Calculated properties

formula	space group	theory	result
Sr₃P₂ (tristrontium diphosphide)	I4̄2d, no. 122	r²SCAN+rVV10	min ω_opt(Γ) 46 cm^-1; top of the phonon spectrum at Γ with the LO–TO correction applied 286 cm^-1; average polar-mode frequency ⟨ω⟩ 131 cm^-1
Ba2TaO4	I4/mmm	r²SCAN	min ω_opt(Γ) 93 cm^-1; frequency of the highest optical mode at q = 0 neglecting LO–TO splitting 543 cm^-1